DFT results

Task: estimate the rigid-ion Morse (force field) result for Ge1 O6 Si2 (C2, no. 5).
Answer: volume of the unit cell (18 atoms) 247.2 Å³

Q: What does r²SCAN give for Ag2 Hg1 Se2 Sn1 Te2 (Fmm2, no. 42)?
A: The unit cell volume (Z = 4) is 993.4 Å³.

Task: estimate the r²SCAN result for Sn1 Te4 Zn2 (Fmm2, no. 42).
Answer: cell volume 908.0 Å³ and number of atoms in the cell 28

Task: estimate the PBE+D3(BJ) result for Cd2GeSiO6 (R3).
Answer: unit cell volume (hexagonal axes) 334.2 Å³ and number of atoms in the cell 30

Task: estimate the MACE-MPA-0 (machine-learned potential) result for AlB2-type ZrB₂.
Answer: unit cell volume (Z = 1) 31.33 Å³

Q: What does LDA+U give for RuO4 (I-42m)?
A: The unit cell volume (Z = 2) is 132.5 Å³ and the volume per atom is 13.25 Å³.

Q: What does SevenNet-l3i5 (machine-learned potential) give for Al1 Ga1 Ni8 Sb2 Zr4 (C2/m, no. 12)?
A: The cell volume V is 494.8 Å³ and the number of formula units Z is 2.

Q: What does SOGGA11 give for BaAlGaO4 (P63)?
A: The unit cell volume is 229.7 Å³ and the number of atoms in the cell is 14.